DFT results

Na₃AgGeTe₄ [P4̄3n, cubic]; r2SCAN+rVV10; volume: 30.2 Å³ per atom
ZrTiPd₁₄ [P4/mmm, tetragonal], neutral titanium-on-palladium antisite (site 3 of 5), periodic cell with 32 atoms; DFT-PBEsol; density of states within about 0.4 eV of the Fermi level: 0.832 states/eV per atom